Calculated properties

tetragonal BeSiSb₂ (I-42d) | r²SCAN | a-axis lattice thermal conductivity at room temperature (r2SCAN, phonon BTE) 82.36 W/(m K) | lattice contribution to the thermal conductivity along b at room temperature (Boltzmann transport, r2SCAN meta-GGA) 82.36 W/(m K) | κL,c(300 K) from DFT (r2SCAN) + phonon BTE 76.99 W/(m K) | phonon mean free path at 50% cumulative lattice thermal conductivity at room temperature (BTE, r2SCAN) 310.1 nm | lattice contribution to the thermal conductivity at room temperature (directional average, single isotope per element, r2SCAN + BTE) 90.50 W/(m K) | proportion of the scattering of heat-conducting phonons due to four-phonon processes at room temperature with the r²SCAN meta-GGA 18.22 %
orthorhombic NiSeO₄ (Cmcm) | r²SCAN (remark: without scattering by spins) | a-axis lattice thermal conductivity at room temperature (r2SCAN, phonon BTE) 13.65 W/(m K) | lattice contribution to the thermal conductivity along b at room temperature (Boltzmann transport, r2SCAN meta-GGA) 10.44 W/(m K) | κL,c(300 K) from DFT (r2SCAN) + phonon BTE 9.69 W/(m K) | lattice contribution to the thermal conductivity at room temperature (directional average, single isotope per element, r2SCAN + BTE) 11.44 W/(m K) | lattice contribution to the thermal conductivity at room temperature, maximized over direction (Boltzmann equation, r2SCAN functional) 13.65 W/(m K)
monoclinic In₄Te₂S (P2/m) | r2SCAN+rVV10 | a-axis lattice thermal conductivity at room temperature (r2SCAN, phonon BTE) 0.25 W/(m K) | lattice contribution to the thermal conductivity along b at room temperature (Boltzmann transport, r2SCAN meta-GGA) 0.57 W/(m K) | κL,c(300 K) from DFT (r2SCAN) + phonon BTE 0.39 W/(m K) | phonon mean free path at 50% cumulative lattice thermal conductivity at room temperature (BTE, r2SCAN) 11.7 nm | lattice contribution to the thermal conductivity at room temperature (directional average, single isotope per element, r2SCAN + BTE) 0.40 W/(m K) | four-phonon contribution to the total scattering rate of heat-carrying phonons at room temperature (BTE, r2SCAN) 23.0 %
monoclinic AuAgAs₂Te₂ (C2) | r2SCAN+rVV10 | a-axis lattice thermal conductivity at room temperature (r2SCAN, phonon BTE) 2.03 W/(m K) | lattice contribution to the thermal conductivity along b at room temperature (Boltzmann transport, r2SCAN meta-GGA) 1.01 W/(m K) | κL,c(300 K) from DFT (r2SCAN) + phonon BTE 1.51 W/(m K) | phonon mean free path at 50% cumulative lattice thermal conductivity at room temperature (BTE, r2SCAN) 30.6 nm | lattice contribution to the thermal conductivity at room temperature (directional average, single isotope per element, r2SCAN + BTE) 1.51 W/(m K) | four-phonon contribution to the total scattering rate of heat-carrying phonons at room temperature (BTE, r2SCAN) 15.4 %
Cu2CdSiS4 (Pmn21) | r2SCAN+rVV10 | a-axis lattice thermal conductivity at room temperature (r2SCAN, phonon BTE) 4.24 W/(m K) | lattice contribution to the thermal conductivity along b at room temperature (Boltzmann transport, r2SCAN meta-GGA) 3.24 W/(m K) | κL,c(300 K) from DFT (r2SCAN) + phonon BTE 4.24 W/(m K) | phonon mean free path at 50% cumulative lattice thermal conductivity at room temperature (BTE, r2SCAN) 130.4 nm | lattice contribution to the thermal conductivity at room temperature (directional average, single isotope per element, r2SCAN + BTE) 3.95 W/(m K) | four-phonon contribution to the total scattering rate of heat-carrying phonons at room temperature (BTE, r2SCAN) 15.4 %